We ran r2SCAN+rVV10 on C₉H₁₂N₄O₄S [#2] and found that its computed minimum direct energy gap is 3.09 eV.

When In5GaAs4Sb2 [C222] is calculated with r2SCAN, the highest Γ-point phonon frequency of the simulation cell is 225.0 cm-1.